* monoclinic Co4SbAs3 (space group Pm, no. 6): r²SCAN calculated E_gap with SO coupling 0.00 eV
* TiPd3In2 (space group Cmmm): r²SCAN Ti 3d PDOS per atom integrated over occupied states 2.7, centroid of the occupied Ti 3d PDOS (E_F = 0) -2.41 eV, Pd 4d PDOS per atom integrated over occupied states 9.3, centroid of the occupied Pd 4d PDOS (E_F = 0) -3.60 eV, In 5s PDOS per atom integrated over occupied states 1.1, centroid of the occupied In 5s PDOS (E_F = 0) -6.52 eV
* tetragonal YMg8Cu4 (space group I4/mmm, no. 139): r²SCAN electronic density of states at the Fermi level N(E_F) 0.49 per eV per atom
* orthorhombic Ba2AuGeSi2 (space group Fmmm, no. 69): r²SCAN NN Si–Si separation 2.38 Å, nearest-neighbour bond length d(Ge–Si) 2.46 Å, nearest-neighbour bond length d(Au–Si) 2.47 Å, nearest-neighbour bond length d(Ba–Ge) 3.45 Å
* Mn3Pt5 (space group Cmmm), (221) surface: r²SCAN E_ad (intact H2S, r2SCAN) -0.49 eV
* orthorhombic Sr2CdAs2 (space group Cmc21, no. 36): r²SCAN index of refraction for a-polarized light 2.993, refractive index for light polarized along the b axis 2.970, index of refraction for c-polarized light 2.949
* Ba2BiInSe5 (space group Cmc21), K on Ba's site, site 4a at 0 0.13 0.37, in the growth that favours it most: r2SCAN+rVV10 with HSE06 band edges (remark: further charges may be stable) midgap formation energy 0.08 eV
* cubic CaIn2O4 (space group Fd-3m, no. 227), Li substituting for Ca (LiCa), in the growth regime where the defect forms most readily: r2SCAN with HSE06 band edges (remark: further charges may be stable) midgap formation energy 1.20 eV
* interface of InxAl1−xAs (x = 0.8125) with InAs1−xPx (x = 0.875), strained to InP (001): HSE06+SOC conduction band offset (InAs0.125P0.875 relative to In0.8125Al0.1875As) 0.145 eV, valence band offset (In0.8125Al0.1875As relative to InAs0.125P0.875) 0.338 eV, calculated energy gap of In0.8125Al0.1875As 0.751 eV, calculated energy gap of InAs0.125P0.875 1.234 eV
* orthorhombic AgGa(SeO3)2 (space group Pnma, no. 62): r²SCAN avg. Bader vol. (Ag) 19.1 Å³, avg. Bader vol. (Ga) 7.0 Å³, avg. Bader vol. (Se) 14.4 Å³, avg. Bader vol. (O) 12.8 Å³
* orthorhombic Li2SiO3 (space group Cmc21, no. 36), evaluated at temperature T = 600 K: r²SCAN median phonon MFP for thermal transport 15 nm, median phonon group velocity (heat-carrying modes) 4.2 km s⁻¹, median relaxation time τ of the heat carriers 3.3 ps
* orthorhombic Hf3NbB4 (space group Amm2, no. 38): r²SCAN ΔE_f -0.79 eV per atom
* MgAl2Ge2 (space group P-3m1): r²SCAN magnesium electric field gradient (V_zz) 0.08 ×10²¹ V/m², Mg quadrupolar asymmetry parameter η_Q 0.00, Mg NQCC (absolute value) 0.369 MHz, highest Mg NQR frequency 0.111 MHz, aluminum electric field gradient (V_zz) 0.56 ×10²¹ V/m², Al quadrupolar asymmetry parameter η_Q 0.00
* TaIrGe (space group F-43m), on the lattice of TaIrSi: GW (G0W0@PBEsol) calculated smallest direct gap 2.211 eV
* monoclinic Sr3ScP3 (space group P21/c, no. 14), Sr interstitial (Sr_i): r2SCAN+rVV10 with HSE06 band edges (remark: further charges may be stable) zero-phonon line (ZPL) for hole capture at q = +1 1.73 eV, reorganization energy for hole capture by the q = +1 defect 0.22 eV, ⟨ħω⟩ (h⁺ capture, initial q = +1) 31 meV, lower-bound Huang-Rhys factor for capture of a hole by the defect with charge +1 6.9, classical NMP hole-capture barrier (initial charge state +1) 2.62 eV, vertical emission energy for radiative hole capture by the +1 state 1.51 eV
* orthorhombic TiZr2Ru4Ge2Si2 (space group Immm, no. 71): HISS calculated band gap 0.00 eV
* monoclinic TaMo2Se6 (space group C2/m, no. 12): r2SCAN+rVV10 volume-normalised absorption cross-section of a small spherical particle in water over 400–700 nm 8.7 μm²/μm³, volume-normalised absorption cross-section of a small spherical particle in water over 700–1350 nm 4.6 μm²/μm³
* rhombohedral Sc4IrZn2Al (space group R-3m, no. 166): r²SCAN ΔE_f -0.64 eV per atom
* monoclinic BaMoF5 (space group C2/c, no. 15): r2SCAN+U bulk modulus divided by modulus of rigidity 3.39, longitudinal speed of sound 4.39 km s⁻¹, transverse speed of sound 2.02 km s⁻¹, Debye-averaged speed of sound 2.28 km s⁻¹, Debye temperature 251 K, minimal lattice thermal conductivity (k_min) 0.65 W m-1 K-1
* orthorhombic Sc3ZnN (space group Cmmm, no. 65): r²SCAN 11 component of the elastic stiffness tensor in Voigt notation 204 GPa, 12 component of the elastic stiffness tensor in Voigt notation 30.2 GPa, 13 component of the elastic stiffness tensor in Voigt notation 56.0 GPa, 22 component of the elastic stiffness tensor in Voigt notation 199 GPa, 23 component of the elastic stiffness tensor in Voigt notation 61.4 GPa, 33 component of the elastic stiffness tensor in Voigt notation 212 GPa
* trigonal SrRuTeO6 (space group P312, no. 149): HSE max. atomic spin moment m_s 1.582 Bohr magnetons
* triclinic BaV8O21 (space group P-1, no. 2), vanadium interstitial: r2SCAN with HSE06 band edges (remark: further charges may be stable) number of singly occupied orbitals in the +5 charge state 0.00, number of singly occupied orbitals in the +4 charge state 1
* tetragonal MgSi7P2 (space group I-4m2, no. 119): r²SCAN density ρ 2.29 g/cc, signed distance to the hull of all other phases (positive above) 50 meV per atom, energy of cohesion 4.28 eV per atom
* monoclinic K3NdTm2S6 (space group C2/m, no. 12): r2SCAN+rVV10 (remark: 4f levels left out) energy above the hull (EAH) 7 meV per atom, density ρ 4.29 g/cc